DFT results

compound & space group & method & result \\
\hline
ZrInSeS & R3m, rhombohedral & MACE-MPA-0 (machine-learned potential) & volume of the unit cell (hexagonal axes) 293.4 Å³; number of formula units Z 3 \\
Al$_{5}$PAs$_{2}$Sb$_{2}$ & R3m, rhombohedral & PBEsol & volume of the unit cell (hexagonal axes) 742.2 Å³; number of formula units Z 3 \\
RuNb3O8 & R-3 & PBEsol & unit cell volume (hexagonal axes, 36 atoms) 370.8 Å³ \\
intermetallic Mn$_{2}$RuAl$_{2}$Ga & I4mm, tetragonal & r2SCAN & unit-cell volume (Z = 4) 327.1 Å³ \\
CrGe$_{2}$O$_{6}$ & P4$_{2}$/mnm, tetragonal & r²SCAN+U & unit cell volume (18 atoms) 168.5 Å³ \\
rock-salt silver chloride & - & PBE & unit cell volume 176.1 Å³; number of formula units Z 4; volume per atom 22.02 Å³ \\
intermetallic CaPdCuGa$_{2}$ & I$\bar{4}$m2, tetragonal & r2SCAN & volume of the conventional unit cell 184.1 Å³; number of atoms in the cell 10; volume per atom 18.41 Å³ \\
PbSi$_{4}$Ge$_{5}$ & I$\bar{4}$m2, tetragonal & PBEsol & cell volume V 459.0 Å³; number of formula units Z 2 \\
tetragonal zircon BVO & I4$_{1}$/amd, tetragonal & PBE0 & unit-cell volume (24 atoms) 342.5 Å³; volume per atom 14.27 Å³ \\
Na4TaNb3N8 & P-4 & SevenNet-l3i5 (machine-learned potential) & cell volume V (16 atoms) 259.9 Å³; volume per atom 16.25 Å³ \\
intermetallic Sc$_{2}$ZnIn & P4/mmm, tetragonal & LDA & unit cell volume 76.12 Å³; number of atoms in the cell 4 \\
zirconium tantalum carbide ZrTaC & C2/m, monoclinic & r2SCAN & unit-cell volume (Z = 4) 184.3 Å³; volume per atom 15.36 Å³ \\
lutetium yttrium oxide LuYO$_{3}$ & P3m1, trigonal & PW91 & volume of the conventional unit cell (5 atoms) 66.55 Å³ \\
TiBiO3 & Pm-3m & r2SCAN & conventional cell volume 61.09 Å³; number of formula units Z 1 \\
Li2GeBr4 & I4/mmm & r2SCAN & unit cell volume (14 atoms) 411.4 Å³ \\
RbCdClF$_{2}$ & P4mm, tetragonal & HSE06 & unit-cell volume (5 atoms) 117.3 Å³; volume per atom 23.47 Å³ \\
intermetallic Mn$_{4}$Ni$_{9}$Cd$_{8}$ & P4/m, tetragonal & r2SCAN & volume of the conventional unit cell (21 atoms) 340.6 Å³ \\
Mg2ScAg & P4mm & r2SCAN & volume of the conventional unit cell (4 atoms) 83.35 Å³ \\
NdNi2Sb2 & P4/nmm & r2SCAN & volume of the conventional unit cell 197.5 Å³; number of formula units Z 2 \\
intermetallic ScRhAl & Imma, orthorhombic & r2SCAN & unit-cell volume 198.4 Å³; number of atoms in the cell 12 \\
tantalum sulfide Ta$_{2}$S$_{5}$ & Cmmm, orthorhombic & PBE & unit cell volume 346.7 Å³; number of atoms in the cell 14; volume per atom 24.76 Å³ \\
intermetallic LiPbBi & F$\bar{4}$3m, cubic & LDA & conventional cell volume 376.3 Å³; number of formula units Z 4; volume per atom 31.36 Å³ \\
intermetallic AgAu$_{5}$Ga$_{2}$ & I4/mmm, tetragonal & SOGGA & unit cell volume (16 atoms) 263.7 Å³ \\
hafnium tin antimonide Hf$_{5}$Sn$_{2}$Sb$_{2}$ & Cmcm, orthorhombic & r²SCAN+rVV10 & volume of the unit cell 768.6 Å³; number of atoms in the cell 36 \\
GaAl4PAs4 & R3m & PET-OMAD-S (machine-learned potential) & unit cell volume (hexagonal axes) 670.4 Å³; number of atoms in the cell 30 \\
half-Heusler MgNiBi & - & r2SCAN & volume of the conventional unit cell (Z = 4) 238.3 Å³; volume per atom 19.86 Å³ \\
intermetallic RhAu & P4/mmm, tetragonal & LDA & unit cell volume (Z = 1) 29.79 Å³ \\
khatyrkite (Al$_{2}$Cu) & - & PBE & cell volume V 179.1 Å³; number of formula units Z 4; volume per atom 14.93 Å³ \\
HfNiPdAl & P-3m1 & r2SCAN & unit-cell volume 124.3 Å³; number of atoms in the cell 8 \\
WZ aluminum arsenide & - & PBE+D4 & conventional cell volume 91.07 Å³; number of atoms in the cell 4 \\
Cd$_{4}$Hg$_{2}$STe$_{5}$ & P3m1, trigonal & r2SCAN & unit cell volume (12 atoms) 404.0 Å³ \\
GaB$_{3}$As$_{4}$ & R3m, rhombohedral & LDA & unit-cell volume (hexagonal axes, Z = 3) 373.9 Å³; volume per atom 15.58 Å³ \\